Formula, Symmetry, System, Functional, Result
lanthanum indium selenide (LaIn3Se6), "P21/m, monoclinic", -, r²SCAN+rVV10, C44 16.6 GPa; C55 22.0 GPa; C66 30.2 GPa; C15 4.1 GPa; C25 0.7 GPa; C35 -1.2 GPa
GeSeS, "P21/c, monoclinic", p-type conduction, r²SCAN+SOC, thermopower at 300 K for a doping level of 1e+18 cm⁻³ 556 μV K⁻¹; thermopower at 300 K for a doping level of 1e+19 cm⁻³ 366 μV K⁻¹; thermopower at 300 K for a doping level of 1e+20 cm⁻³ 223 μV K⁻¹; thermopower at 300 K for a doping level of 1e+21 cm⁻³ 124 μV K⁻¹
La2InGa, Fm-3m, -, DFT (r2SCAN), absorptive part of the interband relative permittivity at 0.5 eV 8.8; absorptive part of the interband relative permittivity at 0.75 eV 30; absorptive part of the interband relative permittivity at 1 eV 53; absorptive part of the interband relative permittivity at 1.25 eV 48; absorptive part of the interband relative permittivity at 1.5 eV 38; absorptive part of the interband relative permittivity at 2 eV 24
intermetallic BaCdPt2In, "F222, orthorhombic", -, SevenNet-0 (machine-learned potential), volume 24.6 Å^3/atom